- orthorhombic SrCaSn(100) covered by monoclinic CaAl₄O₇(100): r²SCAN+rVV10 with HSE06 band edges Ev(CaAl₄O₇) - Ev(SrCaSn) -4.99 eV, Ec(CaAl₄O₇) - Ec(SrCaSn) 0.27 eV
- rhombohedral CuAlO₂(11-20) covered by hexagonal BeO(10-10): r²SCAN+rVV10 with HSE06 band edges Ev(BeO) - Ev(CuAlO₂) -3.15 eV, Ec(BeO) - Ec(CuAlO₂) 2.95 eV